Calculated properties

## inverse spinel MgGa2O4 (space group Imma, No. 74)
r2SCAN meta-GGA results
magnetic moment: 0.00 μB/formula unit